r2SCAN+rVV10 with HSE06 band edges predicts that P2_1/c HfO2 (10-1) contacted by Pmmn Cu3Al (100) (remark: this method failed a lab check: a barrier's change between two metals on one substrate) has an electron barrier of 1.84 eV and a hole barrier of 3.83 eV.

r2SCAN + spin-orbit coupling predicts that Zn5SeS4 (P3m1, no. 156) has a valence spin splitting of 0.00 meV and a conduction spin splitting of 0.00 meV.

r²SCAN gives LaGeNO2 (Pmma) (on the lattice of LaTiNO2) a mean distance to the nearest neighbour of 2.091 Å and a mean distance from the Ge site to its 6 nearest neighbours of 1.985 Å.

r²SCAN gives LaAu2Sb (Pmmn, no. 59) a volume of 24.2 Å³/atom.

PBEsol gives ScAlF6 (Fm-3m, no. 225) a volume of 13.9 Å³/atom.

r2SCAN+rVV10 predicts that AgTe2Se4 (P-1, no. 2) has an elastic constant (C45) of 0.8 GPa, an elastic constant (C46) of 0.6 GPa and an elastic constant (C56) of -2.3 GPa.

r²SCAN predicts that Na2(BF4)F (I41/amd) has an energy above hull of 43 meV/atom, a cohesive energy of 4.67 eV/atom and a density of 2.38 g/cm³.

r²SCAN predicts that Mg4SSe2Te (P-4m2, no. 115) has an energy of formation of -1.39 eV/atom.

r2SCAN+rVV10 predicts that KLiPaS3 (P21/m) has a sizes of spin moments (with spin-orbit coupling, Pa) of 0.80 μB.

r2SCAN+U shifted to the HSE06 gap gives NiTe2O5 (Pnma, no. 62) an onset of direct absorption at 1 per μm of 3.89 eV, a computed onset above band gap of 0.03 eV, an onset of direct absorption at 10 per μm of 4.13 eV, a direct absorption at 589 nm of 0.00 per μm and an efficiency of an ideal solar cell 0.5 μm thick by direct absorption of 0.1 %.

r²SCAN predicts that Zr10Ga3Sb3 (P-62m, no. 189) has a colour CIELAB (L*) of 78, a colour CIELAB (a*) of -3, a colour CIELAB (b*) of 5 and a colour CIELAB (C*) of 6.

r2SCAN+rVV10 gives Pd2SnO6 (C2/m) (at 300 K) a lattice thermal conductivity (a) of 32 W/(m K), a lattice thermal conductivity (b) of 85 W/(m K) and a lattice thermal conductivity (c) of 28 W/(m K).